First-principles data

crystal; symmetry; case; functional; result
PtSnSe; Pca21; -; GGA-PBE; magnetic moment 0.00 μ_B/atom
AlB2N2P; P3m1; ε_biax = +1.5% in the (0001) plane; GGA-PBE; volume per atom 10.0 Å³ per atom